Simulation summary

## Cd2AsI (P3m1, #156)
AM05 results
cell volume V (Z = 1): 135.3 Å³
volume per atom: 33.82 Å³

## Rb2PtAs2 (Cmcm, #63)
r2SCAN meta-GGA results
cell volume V (Z = 4): 619.6 Å³

## Th(SO4)(TeO3) (P2_1/c, #14)
r²SCAN+rVV10 results
cell volume V (40 atoms): 547.2 Å³

## TaNbMoRh (P4mm, #99)
GGA-PBEsol results
cell volume V (Z = 1): 63.93 Å³

## CdCr2VO6 (R3, #146)
MACE-MPA-0 (machine-learned potential) results
cell volume V (hexagonal axes): 332.6 Å³
number of formula units Z: 3
volume per atom: 11.09 Å³

## CdPbP2 (P-4m2, #115)
BLYP results
cell volume V (4 atoms): 120.3 Å³

## zinc-blende ZnS (F-43m)
AM05 results
cell volume V: 155.2 Å³
number of formula units Z: 4

## tetragonal bismuth oxide iodide (P4/nmm, #129)
r²SCAN+rVV10 results
cell volume V: 147.1 Å³
number of formula units Z: 2

## Ag2Be6GaAlO10 (Pm, #6)
r2SCAN meta-GGA results
cell volume V (20 atoms): 172.4 Å³
volume per atom: 8.620 Å³

## HfAuAg (I4mm)
PET-OMat-S (machine-learned potential) results
cell volume V (Z = 2): 112.2 Å³

## TiWGe2Si2 (F222, #22)
SevenNet-l3i5 (machine-learned potential) results
cell volume V: 360.5 Å³
number of atoms in the cell: 24

## rock-salt copper(I) chloride
PBEsol+D3(BJ) results
cell volume V (8 atoms): 121.3 Å³

## CoPtNi2 (R-3m, #166)
EAM (force field) results
cell volume V (hexagonal axes): 142.6 Å³
number of formula units Z: 3

## CsAg3Se2 (C2/m)
r2SCAN meta-GGA results
cell volume V (24 atoms): 635.4 Å³

## Pb3ZnS2Se2 (R3m, #160)
PET-OMat-S (machine-learned potential) results
cell volume V (hexagonal axes): 632.7 Å³
number of formula units Z: 3
volume per atom: 26.36 Å³

## Sr2PtTiO6 (P2_1/c, #14)
r2SCAN meta-GGA results
cell volume V (20 atoms): 241.8 Å³

## BaHfN2 (P4/nmm, #129)
r²SCANh results
cell volume V (Z = 2): 143.0 Å³

## YPd2Sn4 (Pnma, #62)
r2SCAN meta-GGA results
cell volume V (28 atoms): 625.5 Å³
volume per atom: 22.34 Å³

## IrRu8 (I4/mmm, #139)
GGA-PBEsol results
cell volume V (Z = 2): 242.0 Å³

## ScH2Br (Pca2_1, #29)
r2SCAN meta-GGA results
cell volume V: 255.8 Å³
number of formula units Z: 4

## MoCo (Pmma, #51)
r2SCAN meta-GGA results
cell volume V: 50.56 Å³
number of formula units Z: 2

## ZrTa2C3 (Immm, #71)
GGA-PBE results
cell volume V (12 atoms): 140.7 Å³

## La2GaAlO6 (I4/m, #87)
SevenNet-l3i5 (machine-learned potential) results
cell volume V: 232.1 Å³
number of atoms in the cell: 20

## Cs2Na2HgP2 (R-3m, #166)
HSE06 hybrid DFT results
cell volume V (hexagonal axes): 766.9 Å³
number of atoms in the cell: 21